DFT results

Task: estimate the DFT (r2SCAN) result for BaZrGe2O7 in C2 (remark: signs depend on the cell's orientation).
Answer: frequency-doubling coefficient d22 -1.25 pm/V, frequency-doubling coefficient d14 -1.14 pm/V, frequency-doubling coefficient d23 0.97 pm/V and frequency-doubling coefficient d16 -0.12 pm/V

Task: estimate the DFT (r2SCAN) result for VZn2N3 in Cmc21 (remark: signs depend on the cell's orientation).
Answer: frequency-doubling coefficient d33 62.8 pm/V, frequency-doubling coefficient d31 -26.5 pm/V and frequency-doubling coefficient d32 -21.5 pm/V

Task: estimate the DFT (r2SCAN) result for C16H14K2N6O5 in C2 (remark: signs depend on the cell's orientation).
Answer: frequency-doubling coefficient d16 -0.53 pm/V, frequency-doubling coefficient d22 -0.46 pm/V, frequency-doubling coefficient d23 -0.14 pm/V and frequency-doubling coefficient d14 0.00 pm/V

Q: What does DFT (r2SCAN) give for Zr3O3N2 in Cm (remark: signs depend on the cell's orientation)?
A: The frequency-doubling coefficient d12 is -7.77 pm/V, the frequency-doubling coefficient d13 is 6.17 pm/V, the frequency-doubling coefficient d33 is 1.99 pm/V, the frequency-doubling coefficient d11 is -1.48 pm/V, the frequency-doubling coefficient d32 is -0.75 pm/V and the frequency-doubling coefficient d31 is -0.39 pm/V.

Task: estimate the DFT (r2SCAN) result for Mg2Si5N8 in Cc (remark: signs depend on the cell's orientation).
Answer: frequency-doubling coefficient d13 1.00 pm/V, frequency-doubling coefficient d33 -0.91 pm/V, frequency-doubling coefficient d11 -0.37 pm/V, frequency-doubling coefficient d31 0.35 pm/V, frequency-doubling coefficient d32 0.30 pm/V and frequency-doubling coefficient d12 -0.24 pm/V

Q: What does DFT (r2SCAN) give for irarsite (IrAsS) in P213 (remark: signs depend on the cell's orientation)?
A: The frequency-doubling coefficient d14 is -2.95 pm/V.

Q: What does DFT (r2SCAN) give for Zn2Ge2As3P in C2 (remark: signs depend on the cell's orientation)?
A: The frequency-doubling coefficient d16 is -141 pm/V, the frequency-doubling coefficient d23 is 123 pm/V, the frequency-doubling coefficient d14 is 106 pm/V and the frequency-doubling coefficient d22 is -12.0 pm/V.

Task: estimate the DFT (r2SCAN) result for Ca4PrO10B3 in Cm (remark: signs depend on the cell's orientation).
Answer: frequency-doubling coefficient d12 1.83 pm/V, frequency-doubling coefficient d13 -1.32 pm/V, frequency-doubling coefficient d32 1.30 pm/V, frequency-doubling coefficient d33 -0.94 pm/V, frequency-doubling coefficient d31 -0.32 pm/V and frequency-doubling coefficient d11 -0.22 pm/V

Q: What does DFT (r2SCAN) give for CsH2PO4 in P21 (remark: signs depend on the cell's orientation)?
A: The frequency-doubling coefficient d22 is 0.18 pm/V, the frequency-doubling coefficient d16 is 0.18 pm/V, the frequency-doubling coefficient d14 is -0.11 pm/V and the frequency-doubling coefficient d23 is 0.05 pm/V.

Q: What does DFT (r2SCAN) give for BaNb2F12 in P1 (remark: signs depend on the cell's orientation)?
A: The frequency-doubling coefficient d31 is 0.07 pm/V, the frequency-doubling coefficient d11 is 0.07 pm/V, the frequency-doubling coefficient d12 is -0.04 pm/V and the frequency-doubling coefficient d14 is -0.02 pm/V.

Task: estimate the DFT (r2SCAN) result for In2ZnTe4 in P-42m (remark: signs depend on the cell's orientation).
Answer: frequency-doubling coefficient d14 100 pm/V

Q: What does DFT (r2SCAN) give for Ta3SBr7 in Cm (remark: signs depend on the cell's orientation)?
A: The frequency-doubling coefficient d33 is 66.2 pm/V, the frequency-doubling coefficient d31 is -13.1 pm/V, the frequency-doubling coefficient d11 is -11.0 pm/V, the frequency-doubling coefficient d13 is -6.09 pm/V, the frequency-doubling coefficient d12 is -3.38 pm/V and the frequency-doubling coefficient d32 is 0.44 pm/V.